First-principles data

## tetragonal Al2 Bi1 S4 (P4/nnc), S-site Cl, optimal growth conditions for forming the defect
r2SCAN with HSE06 band edges results
remark: further charges may be stable
defect formation energy E^f for a mid-gap Fermi level: 0.72 eV

## tetragonal Be4 Cu3 Pt1 (I4/mmm)
r2SCAN results
net magnetic moment μ: 0.00 μ_B/atom

## CsPuH2Cl8 (P-1)
r2SCAN+rVV10 results
distance to the convex hull: 23 meV/atom
crystal binding energy relative to isolated atoms: 3.17 eV per atom
ρ: 3.50 g/cm^3
DFT+SOC formation energy: -1.560 eV per atom

## orthorhombic B1 C1 W1 (Pnma)
r2SCAN results
volume per atom: 8.9 Å³ per atom

## Nb5Mn4Fe (P4/mmm)
r2SCAN results
heat of formation: 0.03 eV per atom

## rhombohedral Au4 Th3 (R-3)
r2SCAN results
main component Vzz of the EFG tensor at Th: 19.3 ×10²¹ V/m²
size of the Th NMR quadrupolar coupling CQ: 1449 MHz
highest Th NQR frequency: 434 MHz

## Al2SiS (I-42d)
mBEEF results
heat of formation: -0.46 eV per atom

## cubic Ga7 Pd3 (Im-3m)
PBEsol results
volume per atom: 16.7 Å³ per atom

## cubic Co1 Hf1 In1 Pd1 (F-43m)
PBEsol results
remark: doubtful
net magnetic moment μ: 0.17 μ_B/atom

## rhombohedral Ag2 F3 (R-3c)
r2SCAN results
absorptive part of the interband relative permittivity at 0.5 eV: 15
absorptive part of the interband relative permittivity at 0.75 eV: 4.0
absorptive part of the interband relative permittivity at 1 eV: 2.4
absorptive part of the interband relative permittivity at 1.25 eV: 0.75
absorptive part of the interband relative permittivity at 1.5 eV: 0.85
absorptive part of the interband relative permittivity at 2 eV: 1.2

## rhombohedral Li3 S3 Ta1 Te1 (R3m)
r2SCAN results
hole effective mass (harmonic mean over directions): 1.855 m_0

## tetragonal Ba2 Ge2 O1 S6 Zn1 (P-421m), n-type carriers
r2SCAN + SOC results
thermopower S with 1e+18 carriers/cm³ at 600 K: -434 μV/K
thermopower S with 1e+19 carriers/cm³ at 600 K: -242 μV/K
thermopower S with 1e+20 carriers/cm³ at 600 K: -98 μV/K

## monoclinic Ba4 P1 Sn1 (C2/c), 119Sn Mössbauer effect
r2SCAN results
chemical isomer shift of tin relative to SnO2 or CaSnO3: 1.95 mm/s
Sn quadrupole splitting: -0.45 mm/s
main component Vzz of the EFG tensor at Sn: 4.96 ×10²¹ V/m²
EFG asymmetry (Sn): 0.77

## monoclinic ZrO2 (P21/c), Zr-site Ga adjacent to O-site N
PBE0 results
remark: Ga_Zr–N_O(+6) may not be converged
charge-state transition level (4+/6+) referenced to the VBM: 0.78 eV

## cubic perovskite BaRuO3 (Pm-3m)
r2SCAN results
remark: metallic, and in good metals electrons carry most of the heat
ratio of bulk to shear moduli (K/G): 1.74
P-wave velocity VP: 6.44 km s⁻¹
S-wave velocity VS: 3.67 km s⁻¹
average sound velocity: 4.08 km s⁻¹
Debye characteristic temperature: 516 K
minimal lattice thermal conductivity (k_min): 1.4 W/mK

## Sr2LaSbO6 (P21/c)
r2SCAN results
electron Fröhlich coupling constant: 2.74
stabilisation energy of the electron polaron: 165 meV
polaron-renormalized electron effective mass: 1.2 m_0
average longitudinal optical (LO) phonon energy: 58 meV